Computed values

Cs$_3$U$_3$SnSe$_8$ in R-3m / HSE06 / computed minimum direct band gap: 0.85 eV
tetragonal scheelite BiVO$_4$(112) in I4$_1$/a / r²SCAN / surface formation energy: 0.5 J m⁻²
TiNiCuIn(100) in F-43m, outermost layer half a layer of NiCu, subsurface TiIn / r²SCAN / outward shift δz of outer Ni atoms with respect to mid-slab: -0.30 angstrom / outward shift δz of outer Cu atoms with respect to mid-slab: -0.11 angstrom
IrNb$_4$S$_8$ in P6$_3$/mmc / HSE06 / computed band gap: 0.0 eV